First-principles data

formula  space group  method  remark  result  expt.
LaCoC  P2₁/c  PBEsol+DMFT  -  electronic heat capacity coefficient γ 2.409 mJ/(mol K²)  -
Sc₆CuGa₅  Cmmm  DFT-r2SCAN  -  energy above hull 43 meV/atom; cohesive energy 4.11 eV/atom; states at Fermi level 0.53 per eV per atom; unenhanced Sommerfeld coefficient 14.9 mJ/(mol K²); density 5.13 g/cm³  -
Zr₁₀Sn₇  P3̄1m  DFT-r2SCAN  -  energy above hull 4 meV/atom; cohesive energy 5.33 eV/atom; states at Fermi level 0.55 per eV per atom; unenhanced Sommerfeld coefficient 21.9 mJ/(mol K²); density 7.50 g/cm³; formation energy with spin-orbit coupling -0.640 eV/atom  -
ZrPd₆Ag  P4/mmm  DFT-r2SCAN  -  energy above hull 9 meV/atom; cohesive energy 4.62 eV/atom; states at Fermi level 0.62 per eV per atom; unenhanced Sommerfeld coefficient 11.60 mJ/(mol K²); density 11.04 g/cm³  -
ScCrMn  Amm2  DFT-r2SCAN  -  energy above hull 44 meV/atom; cohesive energy 3.61 eV/atom; states at Fermi level 0.78 per eV per atom; unenhanced Sommerfeld coefficient 5.49 mJ/(mol K²); density 4.79 g/cm³  -
BaHg  Pm3̄m  DFT-PBEsol  -  mean linear thermal expansion coefficient at 300 K 21.32 10⁻⁶/K; mean Grüneisen parameter at 300 K 1.525; heat capacity at constant pressure at 300 K 52.00 J/(mol K); entropy at 298.15 K 119.00 J/(mol K)  -
Sb2S3  C2/m  r2SCAN+rVV10  -  isochoric heat capacity (50 K) 41.5 J/(mol K); isochoric heat capacity (100 K) 77.0 J/(mol K); isochoric heat capacity (200 K) 107.0 J/(mol K); isochoric heat capacity (298 K) 116.0 J/(mol K); isochoric heat capacity (600 K) 122.5 J/(mol K); isochoric heat capacity (1000 K) 124.0 J/(mol K)  Sb2S3 (Pnma): heat capacity = 119.87 J/(mol K) (298 K)
NiSnPoO  P4/nmm  r2SCAN+rVV10  -  energy above hull 275 meV/atom; cohesive energy 3.97 eV/atom; states at Fermi level 0.32 per eV per atom; unenhanced Sommerfeld coefficient 3.00 mJ/(mol K²); density 7.16 g/cm³; formation energy with spin-orbit coupling -0.519 eV/atom  -
Sc₃VC₄  Immm  DFT-r2SCAN  -  energy above hull 54 meV/atom; states at Fermi level 0.33 per eV per atom; unenhanced Sommerfeld coefficient 6.16 mJ/(mol K²); density 4.16 g/cm³  -
Sc5Rh4Si6  Immm  DFT-r2SCAN  -  energy above hull 8 meV/atom; cohesive energy 5.73 eV/atom; states at Fermi level 0.45 per eV per atom; unenhanced Sommerfeld coefficient 15.8 mJ/(mol K²); density 5.45 g/cm³  -
a-Ge₁₄Sb₂₀Se₆₆ (at.%)  -  r2SCAN+rVV10  a learned potential made the glass  vibrational entropy at 300 K 5.12 k_B per atom; zero-point energy 25.1 meV/atom  -
LiB  P63/mmc  DFT-r2SCAN  -  energy above hull 31 meV/atom; cohesive energy 4.09 eV/atom; states at Fermi level 0.17 per eV per atom; unenhanced Sommerfeld coefficient 0.82 mJ/(mol K²); density 1.36 g/cm³  -